Simulation summary

## Al3Zn2Ba in P6/mmm, hexagonal
r²SCAN results
E_above_hull: 43 meV per atom
cohesive energy E_c: 2.85 eV atom⁻¹
DOS at the Fermi level: 0.39 per eV per atom
γ_band: 5.52 mJ/(mol K²)
crystallographic density D_x: 4.65 g/cm³

## La2PdZn4Si3 in P-4m2
r²SCAN results
E_above_hull: 91 meV per atom
cohesive energy E_c: 3.74 eV atom⁻¹
DOS at the Fermi level: 0.36 per eV per atom
γ_band: 8.5 mJ/(mol K²)
crystallographic density D_x: 6.50 g/cm³

## ordered SrAg2Sn0.5Ge1.5 in P-4m2, tetragonal
r²SCAN results
E_above_hull: 72 meV per atom
cohesive energy E_c: 3.29 eV atom⁻¹
DOS at the Fermi level: 0.39 per eV per atom
γ_band: 4.55 mJ/(mol K²)
crystallographic density D_x: 6.92 g/cm³
formation enthalpy with spin-orbit coupling: -0.296 eV atom⁻¹

## Au2ScGe in Cmcm, orthorhombic
r²SCAN results
E_above_hull: 108 meV per atom
cohesive energy E_c: 4.24 eV atom⁻¹
DOS at the Fermi level: 0.36 per eV per atom
γ_band: 3.40 mJ/(mol K²)
crystallographic density D_x: 11.56 g/cm³
formation enthalpy with spin-orbit coupling: -0.569 eV atom⁻¹